DFT results

crystal & space group & method & result \\
\hline
Ge7C & R3 & DFT (LDA) & volume of the conventional unit cell (hexagonal axes) 426.7 Å³; number of atoms in the cell 24 \\
Sn3S2Se4 & P3m1 & rVV10 & volume of the unit cell (Z = 1) 232.8 Å³ \\